Computed values

| compound | symmetry | system | observed | theory | remark | result |
|---|---|---|---|---|---|---|
| VB(010) (Cmcm)/Ge4As2Te7(0001) (R-3m) | - | - | - | r2SCAN+rVV10 | - | shortest distance across the interface 2.21 Å; interface dipole potential step ΔV -0.307 eV |
| V2GaC | No. 166 | - | - | PET-OMat-S (machine-learned potential) | - | min. optical phonon freq. at Γ (imag. as negative) 128.9 cm-1 |
| TlLa(SO3)2 | No. 15 | - | - | r2SCAN | - | E above hull 100 meV/atom; cohesive energy 4.86 eV/atom; crystallographic density Dx 4.85 g/cm³; energy of formation including the spin-orbit interaction -1.942 eV/atom |
| Mg2Ga2Se5 | No. 164 | at a temperature of 300 K | - | r2SCAN+rVV10 | - | median phonon mean free path for heat conduction 31 nm; median group velocity vg of the heat carriers 2.1 km s⁻¹; thermal-conductivity-weighted median phonon lifetime 15 ps |
| AuAl | No. 221 | - | AuAl (phase not stated): band gap = 0 eV (metallic, no gap) | LDA | - | calculated VBM–CBM gap 0.00 eV |
| GdAl3C3 | No. 194 | - | - | r2SCAN | - | N_5d(EF) of Gd in states/(eV·Gd atom) 0.052; N_4f(EF) of Gd in states/(eV·Gd atom) 0.002; N_3p(EF) of Al in states/(eV·Al atom) 0.003; N_2p(EF) of C in states/(eV·C atom) 0.027 |
| Y5RuPd2 | No. 55 | - | - | r2SCAN | - | reflectance dip wavelength 520 nm; reflectivity at the dip wavelength 45 % |
| HfPd5Al | No. 123 | - | - | r2SCAN | - | ħω_p 4.19 eV; root-mean-square Fermi velocity 7.80 ×10⁵ m/s; resistivity–mean free path product (ρλ) 22.6 ×10⁻¹⁶ Ω m²; smallest intraband plasma frequency 3.66 eV; maximum plasma energy ħω_p 4.43 eV; electrical resistivity times electron mean free path (ρ·λ) for transport along the best axis 20.4 ×10⁻¹⁶ Ω m² |
| CsRb2Ag3Sb2 | No. 166 | - | - | r2SCAN+rVV10 | - | modulus of the rubidium nuclear quadrupole coupling e²Qq/h 10.8 MHz; position of the highest-frequency peak in the rubidium NQR spectrum 5.41 MHz; electric field gradient Vzz at Ag -18.1 ×10²¹ V/m²; ηQ(Ag) 0.13; electric field gradient Vzz at Sb 5.87 ×10²¹ V/m²; ηQ(Sb) 0.00 |
| Ba3La3Ti4NbO18 | No. 160 | - | - | r2SCAN with spin–orbit coupling | - | SOC-induced valence-band spin splitting 0.00 meV; conduction-electron spin splitting 0.00 meV |
| theta-Al2O3 | - | - | Al2O3 (phase not stated): bulk modulus = 252 GPa (300 K, isothermal) | PBEsol | - | bulk modulus B0 193 GPa |
| LiPd2In | No. 225 | with the lattice vectors of ZrPd2In | - | SevenNet-l3i5 (machine-learned potential) | - | C11 41.50 GPa; C12 51.05 GPa; C44 21.36 GPa |
| MnNi3Al4 | No. 65 | (130) facet | - | r2SCAN | - | γ_surf 1.75 J m⁻² |
| Ti2IrPd | P4/mmm | - | - | r2SCAN | - | mean Ti Bader volume 9.8 Å^3; mean Ir Bader volume 20.9 Å^3; mean Pd Bader volume 20.2 Å^3 |
| YCoO3 | Pnma | electrons | - | r2SCAN+U with spin–orbit coupling | - | Seebeck coefficient at 600 K and a carrier concentration of 1e+18 cm⁻³ -766 uV/K; Seebeck coefficient at 600 K and a carrier concentration of 1e+19 cm⁻³ -568 uV/K; Seebeck coefficient at 600 K and a carrier concentration of 1e+20 cm⁻³ -371 uV/K; Seebeck coefficient at 600 K and a carrier concentration of 1e+21 cm⁻³ -186 uV/K |
| TaB2(10-11) (P6/mmm)/WSe2(0001) (P63/mmc) | - | - | - | r2SCAN+rVV10 | - | shortest distance across the interface 2.87 Å; interface dipole potential step ΔV 0.33 eV |
| YAuIn | P31m | neutral Au vacancy (next to 6 In and 3 Y), 27-atom cell, from the pure elements | - | MS-B86bl | doubtful: it includes the strain energy of another functional's geometry | formation energy E_f 1.76 eV |
| double perovskite Sr2InTaO6 | - | indium on the strontium site (In_Sr), under the most favorable growth conditions for the defect | - | r2SCAN with HSE06 band edges | - | formation energy at the VBM for charge state +1 -1.91 eV; formation energy at the VBM for charge state 0 1.76 eV; formation energy at the VBM for charge state -1 4.99 eV |
| La2Y2Co | No. 12 | - | - | r2SCAN | - | magnetic moment at the Co site 0.10 Bohr magnetons |
| C12H8CdN2O4S | No. 113 | - | - | r2SCAN+rVV10 | - | electric field gradient Vzz at Cd 3.43 ×10²¹ V/m²; ηQ(Cd) 0.80; electric field gradient Vzz at O 13.7 ×10²¹ V/m²; ηQ(O) 0.16; modulus of the oxygen nuclear quadrupole coupling e²Qq/h 8.48 MHz; position of the highest-frequency peak in the oxygen NQR spectrum 2.53 MHz |
| Sb6O8S | No. 148 | - | - | r2SCAN | - | C33 55.43 GPa; C44 8.37 GPa; largest normal-mode wavenumber at the simulation cell's Brillouin-zone center 699.1 cm-1; Poisson's ratio from the Hill-averaged bulk and shear moduli 0.286; longitudinal wave velocity of the polycrystalline aggregate 3.242 km s⁻¹; transverse elastic wave velocity in the polycrystal 1.774 km s⁻¹ |
| mullite-type Bi2Al4O9 | - | - | - | r2SCAN | - | shear modulus G 79 GPa; Young's modulus E 194 GPa |
| Nb4GaSiN2 | No. 187 | - | - | LDA | - | DOS near EF (about ±0.2 eV) 0.435 states/eV per atom |
| La4N2Te2S | No. 12 | - | - | r2SCAN+rVV10 | - | elastic tensor component C46 -0.2 GPa |